Computed values

formula & space group & functional & remark & magnetic moment [μB per formula unit] \\
\hline
WC-type VC & - & GGA-PBEsol & another spin order may be lower & 0.54 \\
Ir2 Rh1 Y3 & Cmmm, no. 65 & r²SCAN & - & 0.00 \\
Co2 Mn1 Sn1 & P4/mmm, no. 123 & HSE & - & 6.94 \\
Ba7MnAl16O32 & P1 & r²SCAN & the magnetic order is undecided & 5.00 \\
Au2 Ca1 Sn2 & P4/nmm, no. 129 & r²SCAN & - & 0.00 \\
Ge1 Mg1 Pt1 & Pnma, no. 62 & GGA-PBEsol & - & 0.00 \\
Co1 W1 & Pm-3m, no. 221 & PBEsol+SOC & not the ground state & 1.39 \\
Ti5Si3C & P63/mcm & r²SCAN & - & 0.00 \\
CrSeS & P3m1 & HSE & another spin order may be lower & 2.31 \\
Au1 Ga1 Zr1 & F-43m, no. 216 & r2SCANh & - & 0.00 \\
Al3 Cs1 Ge1 Sb2 & P42/mmc, no. 131 & HSE & - & 0.00 \\
B2 Rh3 Yb1 & P6/mmm, no. 191 & r²SCAN & - & 0.00 \\